Simulation summary

Within DFT-HSE06, the cobalt platinum selenide Co2PtSe4 in Fd-3m is found to have a computed band gap with SOC of 0.00 eV.
Electrons in Li3PS4 in Pmn21 was studied in HSE06 + SOC, where its thermopower at 300 K for a doping level of 1e+18 cm⁻³ equals -587 μV/K, its thermopower at 300 K for a doping level of 1e+19 cm⁻³ equals -391 μV/K, its thermopower at 300 K for a doping level of 1e+20 cm⁻³ equals -208 μV/K and its thermopower at 300 K for a doping level of 1e+21 cm⁻³ equals -63 μV/K.
the cesium sodium neptunium chloride Cs3Na2NpCl9 in P-3m1 was studied in r²SCAN+rVV10, where its distance to the convex hull equals 34 meV/atom, its cohesive energy per atom equals 3.71 eV per atom, its volumetric mass density equals 3.59 g/cm^3 and its formation enthalpy with spin-orbit coupling equals -2.288 eV per atom.
La6Ge3Se14 in P3 was studied in r²SCAN+rVV10, where its NN Ge–Se separation equals 2.32 Å and its NN La–Se separation equals 3.01 Å.
Within r²SCAN shifted to the HSE06 gap, CuBiSF2 in Cmcm is found to have a n∞ of 2.29, an optical permittivity ε_opt of 5.24, an index of refraction at 589 nm of 2.43, a long-wavelength Δn of 0.253, a birefringence value (Δn) at λ = 589 nm of 0.349 and an Abbe number of 11.
The point defect Mn(Zn) in ordered Cd0.75Zn0.25S in P-43m was studied in r²SCAN with HSE06 band edges, where its luminescence band width at 300 K for capture of an electron by the defect with charge +1 equals 0.34 eV.
the barium iron uranium oxide Ba2FeUO6 in Fm-3m (T = 300 K) was studied in r²SCAN+U, where its cutoff frequency for 50% of the phonon heat transport equals 76 cm-1 and its cutoff frequency for 90% of the phonon heat transport equals 282 cm-1.
Holes in Au2BaGeTe4 in I222 was studied in r²SCAN + SOC (remark: The undoped crystal's own electrons and holes change the coefficient by 10 μV/K or more up to 10¹⁹ per cm³ at 300 K, up to 10²⁰ at 600 K and up to 10²⁰ at 900 K, and the second set's often at heavier doping and lower temperature too. Those values hang on the overlap, and on giving electrons and holes the same relaxation time. r2SCAN can close a real gap. HSE06 gives these bands a gap of 0.11 eV), where its thermopower at 900 K for a doping level of 1e+18 cm⁻³ equals 7 μV/K, its thermopower at 900 K for a doping level of 1e+19 cm⁻³ equals 15 μV/K, its thermopower at 900 K for a doping level of 1e+20 cm⁻³ equals 73 μV/K and its thermopower at 900 K for a doping level of 1e+21 cm⁻³ equals 47 μV/K.
BaCu9Si4 in I4/mcm was studied in DFT-r2SCAN, where its ρλ along the worst axis equals 57.0 ×10⁻¹⁶ Ω m².
La3PdSi2 in Pnma was studied in DFT-r2SCAN, where its computed electronic band gap equals 0.00 eV.
Within r²SCAN+rVV10 with HSE06 band edges, Fd-3m CoAl2O4(111) on P63/mmc MoS2(0001) is found to have a valence band offset (CoAl2O4 relative to MoS2) of -1.08 eV and a conduction band offset (CoAl2O4 relative to MoS2) of 2.56 eV.
CaAg2Zn10 intermetallic in Fmmm was studied in DFT-r2SCAN, where its single-crystal elastic constant C11 equals 126 GPa, its single-crystal elastic constant C12 equals 52.6 GPa, its single-crystal elastic constant C13 equals 59.2 GPa, its single-crystal elastic constant C22 equals 123 GPa, its single-crystal elastic constant C23 equals 83.6 GPa and its single-crystal elastic constant C33 equals 102 GPa.
Within DFT-PBEsol, AgLiB2S4 in I-4 (shear strain of +2.25% between the [110] and [001] directions) is found to have a conduction-band effective mass of 0.45 m_e.
Within r²SCAN with HSE06 band edges, the point defect Al(Sn) in MgSnO3 (magnesium metastannate) in R3c (at the chemical potential limit most favorable to the defect) is found to have a defect formation energy at the valence band maximum (q = +3) of 0.60 eV.
the zinc nickel fluoride ZnNiF4 in P-1 was studied in r²SCAN+U, where its rms atomic displacement of zinc per Cartesian direction at 0 K equals 0.044 Å, its rms atomic displacement of nickel per Cartesian direction at 0 K equals 0.043 Å and its rms atomic displacement of fluorine per Cartesian direction at 0 K equals 0.062 Å.
Within DFT-r2SCAN, TaFe2 in P63/mmc is found to have a Ta 5d projected DOS at the Fermi level (states/eV per Ta atom) of 1.16 and a Fe 3d projected DOS at the Fermi level (states/eV per Fe atom) of 0.56.
Ni2Li3SbO6 in C2/m was studied in r²SCAN+U, where its ΔEf equals -1.84 eV per atom.
the lithium silver palladium bromide LiAg2PdBr6 in P1 was studied in r²SCAN+rVV10, where its distance to the convex hull equals 52 meV/atom, its cohesive energy per atom equals 2.74 eV per atom and its volumetric mass density equals 5.20 g/cm^3.
Within DFT-r2SCAN, Ti4NbCo3 intermetallic in Pmmm is found to have an occupation n_3d per Ti atom of 2.9, a band center ε_3d − EF of occupied Ti states of -1.89 eV, an occupation n_4d per Nb atom of 4.7, a band center ε_4d − EF of occupied Nb states of -1.67 eV, an occupation n_3d per Co atom of 7.8 and a band center ε_3d − EF of occupied Co states of -2.35 eV.
the cobalt rhodium indium boride CoRh2InB in P4/mmm was studied in DFT-r2SCAN, where its magnetic polarization J equals 0.024 T and its spin polarization P at the Fermi energy equals 1 %.
The neutral point defect V(Nb) in Nb3Ga2 intermetallic in P4/mbm (Wyck. 4h, x/a = 0.18, y/b = 0.68, z/c = 0.5, Nb-rich chemical potentials) was studied in DFT-r2SCAN, where its E_f equals 3.42 eV.
the scandium nickel aluminum silicide Sc2Ni4AlSi3 in P-4m2 (shear strain of +3.38% between the [110] and [001] directions) was studied in revTPSS, where its density of electronic states g(E) within roughly 0.2 eV on either side of the Fermi level equals 0.569 states/eV per atom.
Be2RbAsH2 in Cmcm was studied in DFT-HSE06, where its computed direct band gap equals 3.23 eV and its computed band gap with SOC equals 3.07 eV.
Within r²SCAN+rVV10, Cmcm CrB(111) on a Pmc21 AlGaN2(110) [wurtzite (10-10)] substrate, fit 2 (remark: this method failed a lab check: work of separation) is found to have an ideal work of separation (W_sep) of 2.32 J m-2.
LaCo2SiC in Cmcm was studied in DFT-r2SCAN, where its ΔEf equals -0.37 eV per atom.
the rubidium potassium thallium bromide RbK2TlBr4 in P2/m was studied in r²SCAN+rVV10, where its single-crystal elastic constant C44 equals 15.0 GPa, its single-crystal elastic constant C55 equals 15.1 GPa, its single-crystal elastic constant C66 equals 9.2 GPa, its single-crystal elastic constant C15 equals -7.9 GPa, its single-crystal elastic constant C25 equals 7.9 GPa and its single-crystal elastic constant C35 equals 0.0 GPa.
Within DFT-r2SCAN, the strontium palladium arsenide Sr2Pd3As5 in Ibam is found to have a Sr 4d projected DOS at the Fermi level (states/eV per Sr atom) of 0.19, a Pd 4d projected DOS at the Fermi level (states/eV per Pd atom) of 0.37, an As 4s projected DOS at the Fermi level (states/eV per As atom) of 0.062 and an As 4p projected DOS at the Fermi level (states/eV per As atom) of 0.46.
Li10ZnP4 in P-43m was studied in DFT-r2SCAN, where its magnetization M equals 0.00 Bohr magnetons per atom.
A (10-116)-oriented surface of ordered ZnSe0.75S0.25 in R3m was studied in r²SCAN+rVV10, where its surface semilocal EA equals 4.02 eV and its surface IE (semilocal DFT) equals 5.94 eV.
Within PBEsol+DMFT at 600 K with a fixed double counting, ZnFe6Ta3GeSb in Imm2 (double counting: fixed, bands: pbesol, kelvin: 600) is found to have a magnetic-ion PDOS normalized to the total DOS at the poorer DMFT gap edge (0 when the gap is absent or determined by a wide band) of 0.00 %.
Within r²SCAN + SOC, tetragonal chalcocite (cuprous sulfide) (remark: The undoped crystal's own electrons and holes change the coefficient by 10 μV/K or more up to 10¹⁹ per cm³ at 900 K, and the second set's often at heavier doping and lower temperature too. Those values, of which some even have their sign reversed, hang on the gap, and on giving electrons and holes the same relaxation time. r2SCAN usually makes a gap too narrow) is found to have an undoped conductivity σ divided by scattering time τ at 600 K of 0.0019 ×10¹⁸ per Ω m s and an undoped conductivity σ divided by scattering time τ at 900 K of 0.059 ×10¹⁸ per Ω m s.
The point defect F(S) in vysotskite (palladium(II) sulfide) in P42/m (at the chemical potential limit most favorable to the defect) was studied in r²SCAN with HSE06 band edges (remark: further charges may be stable), where its defect formation energy at the valence band maximum (q = +1) equals -0.73 eV and its defect formation energy at the valence band maximum (q = 0) equals 0.10 eV.